DFT results

## Rb₂Se₂Te(010) slab (Cmc2₁), terminated by Te over 2 Se, from the bulk band edges
r2SCAN+rVV10 results
surface EA: 3.58 eV

## 6H-ZnSe (P63mc), (10-10) surface, ending in ZnSe over ZnSe, from the bulk band edges
r²SCAN results
surface EA: 4.30 eV
lab value: ZnSe (F-43m): surface electron affinity 4.09 eV (300 K)

## Mg₄SSe₂Te(114) slab (P-4m2), terminated by Mg₂Se over TeS, from the bulk band edges
HSE06 results
surface EA: 3.21 eV

## SSeSi(20-1) slab (C2/m), terminated by S over Se, from the bulk band edges
HSE06 results
surface EA: 3.39 eV

## Bi₂I₂SSe, point defect Br_{I} (site 2 of 2) in a sheet, 1/12 substitution
r2SCAN+D3(BJ) results
remark: doubtful
EA: 4.45 eV

## Ca₂O₈Se₃(010) slab (P-1), terminated by O over O, Se and Se, from the bulk band edges
r²SCAN results
surface EA: 2.74 eV

## Ag2SnSTe2 (Cmc21), (100) surface, 19.9 Å film
HSE06 results
surface EA: 4.49 eV

## BaFMgP(101) slab (P4/nmm), 7.8 Å thick film
PBEsol results
surface EA: 2.97 eV

## Y4N2S2Se (C2/m), (010) surface, 7.6 Å film
HISS results
surface EA: 2.45 eV

## Ca2CrSbO6 (P21/c), (001) surface, ending in 2 O over CrSb, from the bulk band edges
HSE06 results
surface EA: 2.86 eV

## Bi₂GeSe₅Sn(010) slab (Cm), 8.7 Å thick film
PBEsol results
surface EA: 4.37 eV

## AlCuSTe(110) slab (I2₁2₁2₁), terminated by CuAlTe₂ over CuAlS₂, from the bulk band edges
HSE06 results
surface EA: 4.06 eV

## Hg₄MgTe₅(1110) slab (I-4m2), terminated by Hg4MgTe5 over Hg4MgTe5, from the bulk band edges
HSE06 results
surface EA: 4.91 eV

## Pb₇SnTe₈(311) slab (Fm-3m), terminated by half a plane of Pb over half a plane of Te, PbSn (out of Pb₃Sn) and 4 Te, from the bulk band edges
HSE06 results
surface EA: 3.43 eV

## RbLaSe2 (R-3m), (11-20) surface, 4.4 Å film
HSEsol results
surface EA: 1.92 eV

## Ba2SnF8 (C2/m), (010) surface, ending in 2 F over Ba2SnF4, from the bulk band edges
r²SCAN results
surface EA: 2.63 eV

## potassium fluoroberyllate(100) slab (Pnma), terminated by KF over K, from the bulk band edges
HSE06 results
surface EA: -0.47 eV

## stishovite (SiO2) (P42/mnm), (100) surface, 8.4 Å film
HSE06@PBE results
surface EA: 3.27 eV
lab value: SiO2 (phase not stated): surface electron affinity 0.9 eV

## double perovskite BiNdO₆Sr₂(001) slab, terminated by 2 O over NdBi, from the bulk band edges
HSE06 results
remark: 4f levels left out
surface EA: 2.75 eV

## TiSn2O6 (P42/mnm), (101) surface, ending in O over Ti, from the bulk band edges
HSE06 results
surface EA: 5.07 eV

## AsGeSbSr₂(100) slab (P-1), 13.5 Å thick film
r2SCAN+D3(BJ)-ATM results
surface EA: 2.96 eV

## ZnBe3O4 (I-42m), (102) surface, ending in O over ZnBe3O2, from the bulk band edges
HSE06 results
surface EA: 1.24 eV

## Ba2UO2(PO4)2 (C2/m), (100) surface, ending in O over Ba, from the bulk band edges
HSE06 results
surface EA: 3.64 eV

## 2H-molybdenum(IV) selenide(0001) slab (P6₃/mmc), terminated by Se over Mo, from the bulk band edges
HSE06 results
surface EA: 3.91 eV